We ran r²SCAN on NaHg (#123) and found that its cell volume (2 atoms) is 49.66 Å³ and its volume per atom is 24.83 Å³.
When La2PdPt (#38) is calculated with PET-OMAD-S (machine-learned potential) (remark: doubtful: it relaxed to a cell whose proportions differ from the given one's by over 8%), the cell volume is 196.7 Å³ and the number of atoms in the cell is 8.
When CsTmZnTe3 (#63) is calculated with vdW-DF2, the cell volume is 938.6 Å³ and the number of formula units Z is 4.
When In2Al4Se5S (Cm) is calculated with r2SCAN+D3(BJ), the cell volume (24 atoms) is 627.5 Å³ and the volume per atom is 26.15 Å³.
When MgWN2 (#194) is calculated with GGA-PBE, the cell volume (8 atoms) is 80.64 Å³ and the volume per atom is 10.08 Å³.
We ran r²SCAN on RbScF4 (#123) and found that its cell volume (Z = 1) is 107.9 Å³.
When InVO4-III is calculated with GGA-PBE, the cell volume is 339.6 Å³, the number of atoms in the cell is 24 and the volume per atom is 14.15 Å³.
When ordered LiIn0.5Ga0.5Se2 (#82) is calculated with optB88-vdW, the cell volume (16 atoms) is 406.0 Å³.
When AlB7N6Sb2 (#6) is calculated with optB88-vdW, the cell volume is 225.1 Å³ and the number of formula units Z is 1.
We ran vdW-DF2 on CsCl-type ScPt and found that its cell volume (2 atoms) is 38.56 Å³.
When PdSbO4 (#109) is calculated with r²SCAN, the cell volume (24 atoms) is 277.4 Å³.
We ran PBE+D3(BJ) on tetragonal GeS2 (#122) and found that its cell volume is 274.9 Å³, its number of atoms in the cell is 12 and its volume per atom is 22.91 Å³.
We ran HSE on Co2NiAl3 (#12) and found that its cell volume (Z = 2) is 140.7 Å³.
When TaNb4Mo5 (#123) is calculated with LDA, the cell volume is 160.5 Å³, the number of formula units Z is 1 and the volume per atom is 16.05 Å³.
When Co2Ag2AlAs (#156) is calculated with GGA-PBE, the cell volume (6 atoms) is 92.18 Å³.
When CaMg2CdO4 (#65) is calculated with r²SCAN, the cell volume is 186.6 Å³ and the number of formula units Z is 2.
When La2ZnVO6 (#123) is calculated with GGA-PBEsol, the cell volume (10 atoms) is 116.8 Å³ and the volume per atom is 11.68 Å³.
When CSi5 (#155) is calculated with GFN1-xTB (tight binding), the cell volume (hexagonal axes, Z = 6) is 632.0 Å³.
We ran r²SCAN on ordered Ti3In0.5Al0.5N (#123) and found that its cell volume (10 atoms) is 142.8 Å³.
When ThSi2-type BaGe2 (#141) is calculated with GGA-PBE, the cell volume is 344.5 Å³ and the number of atoms in the cell is 12.
We ran r2SCAN+rVV10 on Cs2Ga6Ge3Te14 (#164) and found that its cell volume (25 atoms) is 848.5 Å³ and its volume per atom is 33.94 Å³.
When P2Se5 (#14) is calculated with vdW-DF3-opt2, the cell volume (Z = 4) is 709.5 Å³ and the volume per atom is 25.34 Å³.
We ran r²SCAN on CaGeO3 (#2) and found that its cell volume is 404.7 Å³ and its number of formula units Z is 6.
When Li6VBr4Cl4 (I4/mmm) is calculated with LDA, the cell volume is 547.0 Å³ and the number of formula units Z is 2.
We ran r²SCAN on α-Ti and found that its cell volume (2 atoms) is 34.60 Å³.
When Ca2LaYGa4Si4 (#12) is calculated with GGA-PBEsol, the cell volume is 497.9 Å³ and the number of atoms in the cell is 24.
When Ag2TeCl6 (#162) is calculated with r2SCAN+rVV10, the cell volume (9 atoms) is 222.0 Å³.
We ran r²SCAN on CdP4 (#14) and found that its cell volume is 206.9 Å³, its number of atoms in the cell is 10 and its volume per atom is 20.69 Å³.
We ran GGA-PBE on SnSi5Ge6 (#6) and found that its cell volume (Z = 1) is 277.1 Å³.
We ran LDA on Co4PtCu (P-6) and found that its cell volume (6 atoms) is 66.48 Å³.
We ran GGA-PBEsol on Rb2AuBr4 (#123) and found that its cell volume (Z = 1) is 255.3 Å³.
When ordered Ge0.4Si0.6O2 (#5) is calculated with r²SCAN, the cell volume (30 atoms) is 678.4 Å³.